| formula | symmetry | case | functional | result |
|---|---|---|---|---|
| La$_2$Pt$_4$CuAl$_3$ | #115 | - | r2SCAN meta-GGA | resistivity times mean free path along worst axis 36.3 ×10⁻¹⁶ Ω m² |
| MoGaGe | #153 | at: A | r2SCAN, harmonic | lowest optical phonon at Γ (negative if imaginary) by r2SCAN 96 cm⁻¹; highest phonon at Γ without the LO shift by r2SCAN 268 cm⁻¹; lowest phonon among the waves that double the cell (negative if imaginary) by r2SCAN 64 cm⁻¹; most imaginary phonon (negative, or 0 if there is none) by r2SCAN 0 cm⁻¹; top of the phonon spectrum by r2SCAN 289 cm⁻¹; mean phonon frequency by r2SCAN 182 cm⁻¹ |
| Ra$_2$IrO$_5$ | #62 | - | r2SCAN meta-GGA | formation energy -1.98 eV/atom |
| Ba5Sr7 | C2/m | - | r2SCAN meta-GGA | elastic constant (C11) 13.0 GPa; elastic constant (C12) 8.5 GPa; elastic constant (C13) 8.4 GPa; elastic constant (C22) 22.1 GPa; elastic constant (C23) -0.3 GPa; elastic constant (C33) 22.0 GPa |
| Ba$_3$Lu$_4$O$_9$ | #146 | - | r2SCAN meta-GGA | bulk modulus 120 GPa |
| C10H10Br2N2O3 | P-1 | - | r2SCAN+rVV10 | nearest neighbours (H–N) 1.03 Å; nearest neighbours (C–H) 1.08 Å; nearest neighbours (C–O) 1.21 Å; nearest neighbours (C–N) 1.35 Å; nearest neighbours (C–C) 1.38 Å; nearest neighbours (C–Br) 1.86 Å |
| Na$_2$MgHfTe$_4$ | #10 | - | DFT (PBEsol) | formation energy -0.86 eV/atom |
| Cu2MnGeSe4 | Pmn21 | - | r2SCAN meta-GGA | quadrupole coupling size (Mn) 9.28 MHz; highest NQR line (Mn) 2.76 MHz; field gradient Vzz (Ge) 0.63 ×10²¹ V/m²; field gradient's asymmetry (Ge) 0.16; quadrupole coupling size (Ge) 2.97 MHz; highest NQR line (Ge) 0.495 MHz |
| P2$_1$/m HfSe$_3$(101) deposited on P4/nmm WO$_3$(001), lattice match 2 | - | - | r2SCAN+rVV10 | work of separation 0.299 J/m²; shortest distance across 2.30 Å; interface dipole -1.07 eV |
| Au$_8$GaGe$_2$ | #10 | - | r2SCAN meta-GGA | reflectance (450 nm) 64 %; reflectance (550 nm) 71 %; reflectance (633 nm) 75 %; reflectance (650 nm) 76 % |
| SiSn | #186 | -1.5% (0001) biaxial strain, out-of-plane dimension fixed | DFT (PBEsol) | lowest optical phonon at the zone centre (negative if imaginary) 34.33 cm⁻¹ |
| Sr2Pd3PtBi4 | P-4m2 | - | r2SCAN+rVV10 | volume 25.2 Å³/atom |